Simulation summary

## LaGdCu7 (Cmc21, orthorhombic)
DFT (PBE) results
ρ_calc: 8.38 g/cc
energy relative to the most stable decomposition products: 41 meV atom⁻¹
cohesion energy: 3.78 eV/atom
N(EF): 0.59 per eV per atom

## NiPdZn2 (P4/mmm, tetragonal)
r2SCAN meta-GGA results
ρph(300 K) along the most conductive axis: 2.78 μΩ-cm
resistivity anisotropy ρ_max/ρ_min: 2.00
phonon-limited resistivity at 77 K from the Ziman formula (r2SCAN): 0.72 μΩ-cm
r2SCAN relative temperature coefficient of the electron-phonon resistivity, d(ln ρ)/dT, at 300 K: 0.36 % per K
Drude relaxation time at 300 K (r2SCAN): 26.5 fs
Drude plasma frequency calculated with r2SCAN: 6.66 eV